crystal  symmetry  case  functional  association energy (energy cost of separating the pair) for Fermi energy at the valence band edge [eV]  association energy (energy cost of separating the pair) for Fermi energy at mid-gap [eV]  association energy (energy cost of separating the pair) for Fermi energy at the conduction band edge [eV]  association energy (energy cost of separating the pair) for neutral pair from neutral constituents [eV]
diamond cubic Si  Fd-3m  Ge on Si's site next to Sn on Si's site  HSE  0.01  0.01  0.01  0.01